crystal; symmetry; method; remark; total magnetic moment [μB/formula unit]
hexagonal Mg2FeGa3; P6_3/mmc; PBEsol+SOC; another spin order may be lower; 0.87
monoclinic MgFe2Cr3O8; Cm; r2SCAN+U; -; 0.00
tetragonal SrAcGaTiO6; P4/nmm; PBE0; -; 0.00
cubic TiVRhIn; F-43m; DFT (r2SCAN); -; 3.0
monoclinic IrTeI; C2/m; vdW-DF3-opt2; -; 0.00
D022 HfAl3; -; DFT (r2SCAN); -; 0.00
monoclinic Li3LuCl6; C2; DFT (r2SCAN); -; 0.00
monoclinic WMoO6; Pc; r2SCAN+U; -; 0.00
monoclinic MgZnSc3SbS8; P2_1/m; hybrid DFT (HSE06); -; 0.00
orthorhombic Rb5TlSe4; Pmmn; r2SCAN+rVV10; -; 0.00
rock-salt EuO; -; DFT-PBE; -; 6.95
monoclinic Rb2USb2Se6; C2/m; r2SCAN+rVV10; -; 0.00
LiCa2ScO4; I4/mmm; DFT (r2SCAN); -; 0.00
IrNiAg3Pt2; Cm; hybrid DFT (HSE06); another spin order may be lower; 2.90
rhombohedral Pt2Te3; R-3m; rev-vdW-DF2; -; 0.00
tetragonal La3LuO4Cl4; I4mm; hybrid DFT (HSE06); -; 0.00